Computed values

r²SCAN gives Zn3Al intermetallic in R-3m, No. 166 a density of 6.31 g/cm^3, an energy above the convex hull of competing phases of 18 meV atom⁻¹, an atomization energy per atom of 1.98 eV per atom and a density of states at the Fermi level of 0.26 per eV per atom.

r²SCAN+rVV10 gives Cu2SiSeS2 in Imm2, No. 44 a density of 4.51 g/cm^3, an energy above the convex hull of competing phases of 3 meV atom⁻¹ and an atomization energy per atom of 4.15 eV per atom.

r²SCAN predicts that TaRuRhAl in F-43m has a density of 11.6 g/cm^3.

r²SCAN+rVV10 gives Y3SiTe2 in I4/mmm, No. 139 a density of 5.47 g/cm^3, an atomization energy per atom of 5.21 eV per atom and a density of states at the Fermi level of 0.367 per eV per atom.

r²SCAN gives brannerite-type ZnV2O6 in C2/m a density of 4.38 g/cm^3, an energy above the convex hull of competing phases of 0 meV atom⁻¹ and an atomization energy per atom of 5.40 eV per atom. As measured, ZnV2O6 (C2) has a density of 4.35 g/cm³.

r²SCAN gives the nickel germanide NiGe4 in P-3m1, No. 164 a density of 6.30 g/cm^3, an energy above the convex hull of competing phases of 46 meV atom⁻¹, an atomization energy per atom of 4.09 eV per atom and a density of states at the Fermi level of 0.21 per eV per atom.

r²SCAN predicts that BiScO3 in C2/m has a density of 7.01 g/cm^3.

r²SCAN predicts that Y12Co6Zn intermetallic in Im-3, No. 204 has a density of 5.42 g/cm^3.

r²SCAN gives Hf6RuSb2 in P-62m a density of 12.45 g/cm^3, an energy above the convex hull of competing phases of 15 meV atom⁻¹, an atomization energy per atom of 6.05 eV per atom and a density of states at the Fermi level of 0.64 per eV per atom.

r²SCAN+U predicts that Sr7Mn4O15 in I4/mmm has a density of 5.49 g/cm^3 and an energy above the convex hull of competing phases of 29 meV atom⁻¹.

r²SCAN predicts that Ti3BO in Cmcm, No. 63 has a density of 4.90 g/cm^3, an energy above the convex hull of competing phases of 72 meV atom⁻¹, an atomization energy per atom of 6.11 eV per atom and a density of states at the Fermi level of 0.43 per eV per atom.

rev-vdW-DF2 gives disilicon tritelluride (Si2Te3) in R-3, No. 148 a density of 4.52 g/cm^3 and an energy above the convex hull of competing phases of -22 meV atom⁻¹. In experiments on Si2Te3 (hexagonal, P-31c), the density is 4.5 g/cm³.

r²SCAN+rVV10 predicts that non-crystalline Si29.5Ca13.2O27.5N29.8 (remark: a learned potential made the glass) has a density of 2.84 g/cm^3.

r²SCAN predicts that half-Heusler YPdSb has a density of 7.40 g/cm^3, an energy above the convex hull of competing phases of -140 meV atom⁻¹ and an atomization energy per atom of 4.83 eV per atom.

HSE06 gives NaSmGeO4 in Pnma a density of 5.05 g/cm^3 and an energy above the convex hull of competing phases of -29 meV atom⁻¹. Experiment gives NaSmGeO4 (Pna21) a density of 5.13 g/cm³ (single crystal, X-ray density, X-ray diffraction).

r²SCAN gives the hafnium manganese silicide HfMnSi in Pnma, No. 62 a density of 9.26 g/cm^3, an energy above the convex hull of competing phases of -89 meV atom⁻¹, an atomization energy per atom of 5.50 eV per atom and a density of states at the Fermi level of 0.24 per eV per atom.